DFT results

CuZr (space group R3̄m); PBEsol; cell volume (hexagonal axes) 104.4 Å³; number of atoms in the cell 6
Al₂SbP (space group P4̄m2); HSE06; cell volume 98.30 Å³; number of formula units Z 1
SnSiSe4 (space group C2); LDA; conventional cell volume 691.8 Å³; number of formula units Z 4; volume per atom 28.83 Å³
RuRhP (space group F4̄3m); r2SCAN; conventional cell volume 167.3 Å³; number of atoms in the cell 12; volume per atom 13.94 Å³
LiSr₂NTe (space group P4/mmm); r2SCAN; unit-cell volume (5 atoms) 119.4 Å³; volume per atom 23.88 Å³
MnCo₂In (space group Fm3̄m); PBEsol; volume of the unit cell 203.8 Å³; number of atoms in the cell 16
Heusler CuAuZn₂ (space group Fm3̄m); PBE; unit-cell volume 235.9 Å³; number of formula units Z 4
Ba6S5 (space group C2/m); r2SCAN+rVV10; unit-cell volume 775.9 Å³; number of formula units Z 2
MgCuZn₂Se₄ (space group I4̄2m); LDA; cell volume 353.4 Å³; number of atoms in the cell 16
Ca₂AgSbS₄ (space group Cmmm); MACE-MPA-0 (machine-learned potential); unit cell volume 363.3 Å³; number of atoms in the cell 16; volume per atom 22.71 Å³
Ba₃Sr₃AsP₂Br₃ (space group Cm); r2SCAN+D3(BJ)-ATM; volume of the unit cell 829.7 Å³; number of atoms in the cell 24; volume per atom 34.57 Å³
LaGa₃ (space group C2/m); r2SCAN; unit-cell volume 344.5 Å³; number of atoms in the cell 16; volume per atom 21.53 Å³
Mg2Cu3Zn (space group P63/mmc); r2SCAN; unit cell volume (12 atoms) 172.3 Å³; volume per atom 14.36 Å³
RhAl (space group P3m1); r2SCAN; volume of the conventional unit cell 57.42 Å³; number of formula units Z 2; volume per atom 14.36 Å³
ilmenite-type ZnGeO₃ (space group R3̄); PBE; conventional cell volume (hexagonal axes) 312.8 Å³; number of formula units Z 6; volume per atom 10.43 Å³
RuWMo₂ (space group Fm3̄m); r2SCAN; cell volume (16 atoms) 244.4 Å³